First-principles data

crystal; symmetry; theory; result
AuSn2SiAs3; Pc; DFT (r2SCAN); "unit-cell volume 340.2 Å³; number of formula units Z 2"
intermetallic MgScHf; I4mm; MS2; "unit-cell volume 135.6 Å³; number of formula units Z 2; volume per atom 22.59 Å³"
Ag4ZnSi2S7; Cc; hybrid DFT (HSE06); unit-cell volume (Z = 4) 1197 Å³
strontium calcium indium oxide Sr2CaIn4O9; R32; SevenNet-0+D3(BJ) (machine-learned potential); unit-cell volume (hexagonal axes, 48 atoms) 702.6 Å³
Y5Sb4Se; Immm; r2SCAN+rVV10; "unit-cell volume 568.0 Å³; number of formula units Z 2"
Ni4SiGe3; Pm; DFT (PBE); "unit-cell volume 106.9 Å³; number of formula units Z 1"
lithium disilicate (Li2Si2O5); Aem2; DFT (r2SCAN); "unit-cell volume 414.4 Å³; number of formula units Z 4; volume per atom 11.51 Å³"
nickel palladium boride Ni12Pd4B; Im-3m; DFT (r2SCAN); "unit-cell volume 387.6 Å³; number of atoms in the cell 34"
MnCo; Pnma; MACE-MPA-0 (machine-learned potential); "unit-cell volume 84.74 Å³; number of formula units Z 4"
PbB2SnO6; R-3; DFT (r2SCAN); "unit-cell volume (hexagonal axes, Z = 3) 363.6 Å³; volume per atom 12.12 Å³"
strontium zinc platinum oxide SrZnPtO4; P2/m; hybrid DFT (HSE06); unit-cell volume (Z = 1) 96.25 Å³
barium palladium antimonide Ba2PdSb; Fm-3m; DFT (r2SCAN); "unit-cell volume (Z = 4) 541.8 Å³; volume per atom 33.86 Å³"